Computed values

r2SCAN+rVV10 with HSE06 band edges predicts that the Bi2Se3O10 (110) (C2/c)/LaOS (110) (Cmce) interface has a VBO (film − the substrate) of -3.30 eV.

r2SCAN+rVV10 with HSE06 band edges predicts that the NiO (100) (Fm-3m)/CaS (100) (Fm-3m) interface has a VBO (film − the substrate) of 0.34 eV and a CBO (film − the substrate) of 1.57 eV.